Simulation summary

formula; symmetry; system; functional; remark; result
VBaTeO6; P-31c; temperature: 300 K; DFT (r2SCAN); -; "lattice thermal conductivity 3.9 W/(m K); isotopically pure lattice thermal conductivity 3.9 W/(m K); lattice thermal conductivity in 100 nm grains 3.0 W/(m K); lattice thermal diffusivity 1.8 mm²/s; isochoric heat capacity 2.09 MJ/(m³ K); heat capacity weighted anharmonic linewidth percent of frequency 2.5"
Li2MgNi2CuAs3; Amm2; (122) surface, no spin; DFT (r2SCAN); -; surface energy 0.94 J/m2
SnPd2Tb2; P4/mbm; -; DFT (r2SCAN); -; states at the Fermi level 0.50 per eV per atom
Sc2Ni2Zn; Immm; -; DFT (r2SCAN); -; "density 5.79 g/cm³; energy above competing phases -18 meV/atom; cohesive energy 4.26 eV/atom; states at Fermi level 0.59 per eV per atom"
Zn2LiK3F8; P-3m1; -; r2SCAN shifted to the HSE06 gap; -; "onset of direct absorption at 1 per μm 7.19 eV; calculated onset above band gap 0.04 eV; onset of direct absorption at 10 per μm 8.45 eV; direct absorption at 589 nm 0.00 per μm; efficiency of an ideal solar cell 0.5 μm thick by direct absorption 0.0 %"
TiTa2O6; P42/mnm; -; r2SCAN+U; -; bulk modulus 199 GPa
Fe10Ge3Si3; P-62m; double counting: fixed, bands: pbesol, kelvin: 600; PBEsol+DMFT at 600 K with a fixed double counting, paramagnetic; -; "paramagnet's gap by DMFT 0.0 eV; mass enhancement by DMFT 3.16; electronic heat capacity coefficient γ by DMFT, per formula unit 313.7 mJ/(mol K²); paramagnet's largest lasting local moment along one axis by DMFT 1.49 μB; largest instantaneous local moment along one axis by DMFT 2.19 μB"
CuYS2; Pnma; yttrium vacancy, under the most favorable growth conditions for the defect; r2SCAN with HSE06 band edges; -; formation energy with Fermi level at valence band top (charge -3) 5.21 eV
MgCs2Te2; P-4m2; -; r2SCAN+rVV10; -; "shear modulus 10 GPa; Young's modulus 25 GPa"
AgPdCaSr; Amm2; -; DFT (r2SCAN); -; "width of hyperbolic range 0.00 eV; mean interband ε2 from 800 to 2500 nm 19"
SnAlMn4C2; P-6m2; neutral carbon vacancy, supercell of 32 atoms; hybrid DFT (HSE06); not the ground state; "density of states within about 0.4 eV of the Fermi level 0.328 states/eV per atom; spin polarisation near the Fermi level 1.04 %; net spin moment of the cell 49.2 μB; largest spin moment on one atom 3.436 μB"
Pt2Se3Te; P3m1; +1% [1-100] uniaxial strain; rVV10; -; "density of states within about 0.2 eV of the Fermi level 0.325 states/eV per atom; energy relative to the unstrained cell 0.748 meV/atom; uniaxial stress, positive in tension 1.057 GPa"
YbH6S4O16; P-1; -; r2SCAN+rVV10; -; "bulk over shear modulus 1.92; longitudinal sound speed 3.28 km/s; transverse sound speed 1.82 km/s; mean sound speed 2.02 km/s; Debye temperature 265 K; minimum lattice thermal conductivity 0.74 W/(m K)"
BeCd2O3; Cmc2_1; -; DFT (r2SCAN); -; "refractive indices for light polarised (along a) 2.117; refractive indices for light polarised (along b) 2.121; refractive indices for light polarised (along c) 2.144"
BaHfP2; R-3m; -; DFT (r2SCAN); -; states at Fermi level with spin-orbit coupling 0.12 per eV per atom
Zn3Ni2Ca; P6/mmm; -; DFT (r2SCAN); -; "nearest neighbours (Ni–Zn) 2.46 Å; nearest neighbours (Ca–Ni) 2.80 Å"
Na2LiMnCO7P; P2_1/m; -; hybrid DFT (HSE06); -; sizes of the largest moments within atomic spheres (Mn) 4.20 μB
BaBr3; P-1; -; DFT (PBEsol); -; volume 38.7 Å³/atom
YPd2Zn5; Immm; -; DFT (r2SCAN); -; states at the Fermi level 0.37 per eV per atom
Na4CdAs2; R-3m; +1.2% biaxial strain in the (0001) plane; TASK; -; hole mass (harmonic mean over directions) 1.000 m_e
TiCaRbBr6; C2/c; -; r2SCAN+U+rVV10; -; "energy above hull 35 meV/atom; density 3.40 g/cm³"
MoTaSi; Pnma; -; PET-OMat-S (machine-learned potential); -; volume 15.5 Å³/atom
Sr3B2S6; C2/c; boron vacancy, under the most favorable growth conditions for the defect; r2SCAN with HSE06 band edges; further charges may be stable; "formation energy with Fermi level at valence band top (charge +1) -0.23 eV; formation energy with Fermi level at valence band top (charge 0) 1.48 eV; formation energy with Fermi level at valence band top (charge -1) 2.89 eV; formation energy with Fermi level at valence band top (charge -2) 5.51 eV; formation energy with Fermi level at valence band top (charge -3) 7.97 eV"
Ga4LaBa; Immm; -; DFT (r2SCAN); -; volume 26.2 Å³/atom